First-principles data

Q: What does HSE06 give for Zn$_{2}$GeSiN$_{4}$ (Pmn2$_{1}$, No. 31)?
A: The net magnetic moment is 0.00 μB/formula unit.

Task: estimate the r2SCAN result for the Tb-Mg-Co compound Tb$_{4}$Mg$_{3}$Co$_{2}$ (P2/m, No. 10) (remark: 4f moments left out).
Answer: net magnetic moment 0.00 μB/formula unit

Q: What does PBEsol give for the Ca-Co-Cd compound Ca$_{2}$Co$_{3}$Cd (R$\bar{3}$m, No. 166) (remark: another spin order may be lower)?
A: The net magnetic moment is 3.32 μB/formula unit.

Q: What does PBE give for NaFeF3 (Cmcm) (remark: other calculations of this phase find no net moment)?
A: The net magnetic moment is 4.0 μB/formula unit.

Q: What does LDA+U give for manganese palladium platinum oxide (MnPdPtO$_{6}$) (P312, No. 149) (remark: another spin order may be lower)?
A: The net magnetic moment is 3.00 μB/formula unit.

Task: estimate the r2SCAN result for the Sc-Pd-In compound ScPd$_{6}$In (Fm$\bar{3}$m, No. 225).
Answer: net magnetic moment 0.00 μB/formula unit

Q: What does vdW-DF2 give for ReMo3S4Se4 (#156)?
A: The net magnetic moment is 0.41 μB/formula unit.

Task: estimate the r2SCAN result for LaNi4In6 (I-42m).
Answer: net magnetic moment 0.00 μB/formula unit

Task: estimate the r2SCAN+rVV10 result for calcium gallium iodide (Ca$_{2}$Ga$_{2}$I) (P6$_{3}$/mmc, No. 194).
Answer: net magnetic moment 0.00 μB/formula unit

Q: What does r2SCANh give for manganese vanadium oxide (MnV$_{5}$O$_{12}$) (Amm2, No. 38)?
A: The net magnetic moment is 8.00 μB/formula unit.

Task: estimate the r2SCAN result for the Y-Co-Bi compound Y$_{4}$CoBi (P2$_{1}$/c, No. 14).
Answer: net magnetic moment 1.84 μB/formula unit

Task: estimate the r2SCAN result for GdPt2Si2 (P4/nmm).
Answer: net magnetic moment 0.00 μB/formula unit

Task: estimate the r2SCAN result for the Mn-Pd-Cu-Ni compound MnPd$_{4}$Cu$_{2}$Ni$_{2}$ (Imm2, No. 44) (remark: another spin order may be lower).
Answer: net magnetic moment 6.41 μB/formula unit

Task: estimate the mBEEF result for TiCoNi2 (P4/mmm).
Answer: net magnetic moment 0.85 μB/formula unit

Q: What does r2SCAN give for Ba12La8Ti7SnNb8O60 (P3m1)?
A: The net magnetic moment is 0.00 μB/formula unit.

Task: estimate the PBE result for the Zr-Nb-Fe compound ZrNbFe$_{4}$ (F$\bar{4}$3m, No. 216).
Answer: net magnetic moment 5.66 μB/formula unit

Q: What does r2SCAN give for BaCrHfO6 (P1)?
A: The net magnetic moment is 0.00 μB/formula unit.

Task: estimate the B3LYP result for Cu$_{8}$Zn$_{16}$Al$_{8}$TeS$_{31}$ (Cm, No. 8).
Answer: net magnetic moment 0.00 μB/formula unit

Q: What does r2SCAN+rVV10 give for Ta3AlC2 (P63/mmc)?
A: The net magnetic moment is 0.00 μB/formula unit.

Task: estimate the r2SCAN result for Ag$_{3}$Cu$_{3}$P$_{2}$S$_{8}$ (P1, No. 1).
Answer: net magnetic moment 0.00 μB/formula unit

Q: What does r2SCAN give for radium cobalt oxide (Ra$_{4}$Co$_{3}$O$_{10}$) (P2$_{1}$/c, No. 14)?
A: The net magnetic moment is 0.00 μB/formula unit.

Task: estimate the r2SCANh result for CdSeO$_{3}$ (Pnma, No. 62).
Answer: net magnetic moment 0.00 μB/formula unit

Task: estimate the r2SCAN result for ZrTi2BeN (Cmcm).
Answer: net magnetic moment 0.00 μB/formula unit

Q: What does PBEsol give for RbMoBr6 (R-3m)?
A: The net magnetic moment is 1.00 μB/formula unit.

Task: estimate the PBE+U result for manganese vanadium oxide (MnV$_{2}$O$_{5}$) (P$\bar{1}$, No. 2) (remark: the magnetic order is undecided).
Answer: net magnetic moment 7.00 μB/formula unit

Task: estimate the r2SCAN result for yttrium magnesium titanium sulfide (YMg$_{2}$Ti$_{3}$S$_{8}$) (R$\bar{3}$m, No. 166).
Answer: net magnetic moment 0.00 μB/formula unit

Q: What does r2SCAN+rVV10 give for ZnGaSe2 (Pmn21)?
A: The net magnetic moment is 0.00 μB/formula unit.

Task: estimate the r2SCAN result for iron nickel phosphide (FeNi$_{2}$P) (Pnma, No. 62).
Answer: net magnetic moment 3.1 μB/formula unit

Task: estimate the PBEsol result for vanadium tin oxide (VSnO$_{2}$) (R$\bar{3}$m, No. 166) (remark: other calculations of this phase find no net moment).
Answer: net magnetic moment 1.89 μB/formula unit

Task: estimate the r2SCAN result for Mg3Zr2Ti2 (Cmmm).
Answer: net magnetic moment 0.00 μB/formula unit

Q: What does r2SCAN give for the La-Ni-Ir compound La$_{2}$NiIr (Fm$\bar{3}$m, No. 225)?
A: The net magnetic moment is 0.00 μB/formula unit.

Task: estimate the r2SCAN+rVV10 result for Rb$_{2}$Al$_{2}$Sb$_{2}$O$_{7}$ (P$\bar{3}$m1, No. 164).
Answer: net magnetic moment 0.00 μB/formula unit